r2SCAN meta-GGA predicts that YCo3B2 [P6/mmm] (remark: in its own antiferromagnetic order) has a net magnetization of 0.0 Bohr magnetons per atom.